Computed values

crystal & symmetry & system & method & result \\
\hline
CaTi₄O₉ & P4/n & T/K = 600 & DFT (r2SCAN) & upper cut-off frequency enclosing 50% of the integrated spectral thermal conductivity κ(ω) for 100 nm grains 92 cm-1; upper cut-off frequency enclosing 90% of the integrated spectral thermal conductivity κ(ω) for 100 nm grains 591 cm-1 \\
WPt6Cu5 & Cmmm & - & DFT (r2SCAN) & interband ε_2 averaged over 800–2500 nm 47 \\
Ca₂HoTaO₆ & P2₁/c & T/K = 600 & DFT (r2SCAN) & phonon frequency at which cumulative κ_lat reaches 50% of the total 58 cm-1; phonon frequency at which cumulative κ_lat reaches 90% of the total 289 cm-1 \\
Li₂Mo₄O₄(OH)N₃ & C2/m & - & r²SCANh & net magnetization 0.0 μ_B/atom \\